Calculated properties

[r2SCAN+rVV10 shifted to the HSE06 gap] Sr2ZnBiN (P21/m): coefficient of direct absorption for 589 nm light = 10 per μm, photovoltaic efficiency limit of a 0.5 μm film from direct optical transitions = 20.4 %
[r2SCAN+rVV10 shifted to the HSE06 gap] Ba4P2S (Fd-3m): coefficient of direct absorption for 589 nm light = 0.54 per μm, photovoltaic efficiency limit of a 0.5 μm film from direct optical transitions = 18.1 %
[r2SCAN+rVV10 shifted to the HSE06 gap] Tl3SbSe3 (P2_13): coefficient of direct absorption for 589 nm light = 7.1 per μm, photovoltaic efficiency limit of a 0.5 μm film from direct optical transitions = 24.8 %
[r2SCAN+U+rVV10 shifted to the HSE06 gap] Cs2NaVBr6 (Fm-3m): coefficient of direct absorption for 589 nm light = 0.00 per μm, photovoltaic efficiency limit of a 0.5 μm film from direct optical transitions = 7.4 %